Simulation summary

Task: estimate the r2SCAN result for Y6NiSn2 (space group P-62m).
Answer: density of states at the Fermi energy including spin-orbit interaction 0.62 per eV per atom

Task: estimate the r2SCAN, for the best-conducting or the mean polarisation result for InTi3N (space group No. 221) (remark: above a zero of ε1 at 3.58 eV that is too damped to count).
Answer: energy of the lowest-lying plasmon mode for the most conducting or the mean polarization 15.56 eV

Q: What does r2SCAN+D3(BJ)-ATM give for a neutral N vacancy (site 2 of 3) in In8N3P2As3 (space group Pm) (32-atom cell, from the pure elements)?
A: The defect formation enthalpy ΔH_f is 0.50 eV.

Q: What does r2SCAN+rVV10 give for SnTlIF2 (space group No. 11)?
A: The effective mass of electrons in the [101] direction is 0.40 m0, the effective mass of electrons along the crystallographic b axis is 0.52 m0 and the effective electron mass at 18° to the [10−1] direction is 1.6 m0.